Calculated properties

alpha-NaS by GGA-PBEsol => cell volume (12 atoms) 264.3 Å³
RbPbBi (space group P6₃mc) by N12 => cell volume V (Z = 2) 260.4 Å³
Mg₄Cu₄Sn₃Sb (space group P4̄3m) by PET-OMAD-S (machine-learned potential) => cell volume V (12 atoms) 232.5 Å³
Zr6Ti4AgPd (space group I4/mmm) by HISS => unit cell volume (24 atoms) 481.7 Å³, volume per atom 20.07 Å³
CrC₆O₆ (space group Pnma) by LAK => cell volume (Z = 4) 742.6 Å³, volume per atom 14.28 Å³
In₄GaSb₅ (space group I4̄) by r²SCAN => unit cell volume 676.6 Å³, number of formula units Z 2, volume per atom 33.83 Å³
Cd₄Hg₂S₃Te₃ (space group Cm) by GGA-PBEsol => unit cell volume (24 atoms) 705.9 Å³, volume per atom 29.41 Å³
V₃Re₄ (space group R3̄) by GGA-PBEsol => volume of the conventional unit cell (hexagonal axes, 42 atoms) 577.8 Å³
Ta₃WSe₈ (space group R3̄m) by r²SCAN+rVV10 => volume of the conventional unit cell (hexagonal axes) 799.4 Å³, number of formula units Z 3
Bi₂O₂S (space group Pnnm) by PET-OMat-S (machine-learned potential) => cell volume 184.1 Å³, number of atoms in the cell 10, volume per atom 18.41 Å³
Y₂Pt₂Sn (space group C2/c) by r²SCAN => unit cell volume (20 atoms) 436.8 Å³
CaPd2As3P (space group Imm2) by HSE => cell volume (14 atoms) 302.5 Å³
C15 CaAl₂ (space group Fd3̄m) by PET-OMAD-S (machine-learned potential) => cell volume V (Z = 8) 501.6 Å³
Au₃Ag (space group Fmmm) by HSE => unit-cell volume (16 atoms) 280.8 Å³, volume per atom 17.55 Å³
Au₂Ga₂TeSe₃ (space group C2) by vdW-DF3-opt2 => unit-cell volume 410.6 Å³, number of atoms in the cell 16
Rb₂AuCl (space group R3̄m) by HSE => unit cell volume (hexagonal axes, Z = 3) 490.7 Å³
Janus SnSSe by MACE-MPA-0+D3(BJ) (machine-learned potential) => cell volume 71.98 Å³, number of atoms in the cell 3
Rh₅Ge₃ (space group Pbam) by r²SCAN => cell volume 227.2 Å³, number of atoms in the cell 16, volume per atom 14.20 Å³
Na₄MnF₇ (space group I4̄m2) by PBE+U => conventional cell volume (24 atoms) 371.0 Å³, volume per atom 15.46 Å³
MnCo₂In₃ (space group P4/mmm) by HSE (remark: doubtful) => volume of the unit cell 111.5 Å³, number of atoms in the cell 6
GeSe₂ (space group P3̄m1) by r²SCAN+rVV10 => conventional cell volume (3 atoms) 69.00 Å³
KNaGa₂Si₂ (space group P4mm) by PET-OMat-S (machine-learned potential) => volume of the unit cell 144.8 Å³, number of formula units Z 1
BaAl₂S₄ (space group I422) by r²SCAN => unit cell volume (14 atoms) 360.4 Å³
Tl₅AsS₄ (space group C2/m) by r²SCAN+rVV10 => unit cell volume (Z = 2) 533.0 Å³, volume per atom 26.65 Å³
Ag5In12Sn (space group I422) by r²SCAN => volume of the conventional unit cell (36 atoms) 838.1 Å³
TiAu₃ (space group Fmmm) by GGA-PBEsol => unit cell volume 264.9 Å³, number of atoms in the cell 16, volume per atom 16.56 Å³
Sr₃SiO₅ (space group I4/mcm) by r²SCAN+D3(BJ) => volume of the unit cell 503.1 Å³, number of atoms in the cell 36, volume per atom 13.98 Å³
Li2FeO3 (space group Immm) by r²SCAN+U => volume of the conventional unit cell (Z = 2) 100.1 Å³, volume per atom 8.340 Å³
Eu₂HF₄ (space group R3̄m) by r²SCAN => unit cell volume (hexagonal axes) 599.3 Å³, number of atoms in the cell 42, volume per atom 14.27 Å³
ZnRuO₄ (space group I4̄) by r²SCAN => unit cell volume (12 atoms) 229.8 Å³, volume per atom 19.15 Å³
TlMoF₄ (space group C2/c) by r²SCAN+U => volume of the unit cell 395.0 Å³, number of atoms in the cell 24, volume per atom 16.46 Å³
Sn₄C₃Ge (space group P3m1) by rev-vdW-DF2 => unit cell volume 152.2 Å³, number of atoms in the cell 8